Formula & Symmetry & Method & Result \\
\hline
Sc2Si3 & Fdd2 & DFT-PBEsol & unit-cell volume 645.5 Å³; number of atoms in the cell 40 \\
CsNaCd2P2 & P-3m1 & DFT-PBEsol & unit-cell volume (6 atoms) 157.2 Å³; volume per atom 26.21 Å³ \\
HfZrBiSb & P-3m1 & DFT-PBEsol & unit-cell volume 197.4 Å³; number of atoms in the cell 8 \\
scheelite-type LuVO4 & - & r²SCAN+D3(BJ)-ATM & unit-cell volume (24 atoms) 269.6 Å³ \\
Fe3Al2Si4 & Cmcm & r²SCAN-L & unit-cell volume (36 atoms) 442.8 Å³ \\
Pt3Al & Cmmm & DFT (LDA) & unit-cell volume 115.5 Å³; number of atoms in the cell 8; volume per atom 14.43 Å³ \\
Na2TiO3 & Cc & DFT-HSE06 & unit-cell volume (24 atoms) 355.9 Å³ \\
Ca2Y2S5 & P4/m & r²SCAN+rVV10 & unit-cell volume (Z = 2) 436.0 Å³ \\
SnGeTe2 & Pm & r²SCAN+rVV10 & unit-cell volume 133.1 Å³; number of formula units Z 1 \\
VW & Pm-3m & DFT-HSE06 & unit-cell volume 28.53 Å³; number of formula units Z 1 \\
Zr5Co4Sb5 & I-4m2 & DFT-r2SCAN & unit-cell volume 549.6 Å³; number of formula units Z 2 \\
Ti2RuIr2GeSi & Cc & DFT-r2SCAN & unit-cell volume 420.6 Å³; number of atoms in the cell 28; volume per atom 15.02 Å³ \\